First-principles data

Cr2ZrH (space group C2/m) / PBE / maximum local magnetic moment: 0.56 μ_B / spontaneous magnetization: 0.00 T / magnitude of the spin polarization at the Fermi level: 0.0 % / E(lowest non-FM order) − E(FM): -2 meV per magnetic atom
VNbF6 (space group P-1) / r2SCAN+U+rVV10 / maximum local magnetic moment: 2.20 μ_B / spontaneous magnetization: 0.43 T / E(lowest non-FM order) − E(FM): 3 meV per magnetic atom